DFT results

Formula; Space group; Method; Result
SnRbCsI₆; F4̄3m, No. 216; DFT-PBE; "cell volume V 1710 Å³; number of atoms in the cell 36"
AlCuAg₂; P4mm, No. 99; DFT-PBEsol; volume of the unit cell (Z = 1) 59.26 Å³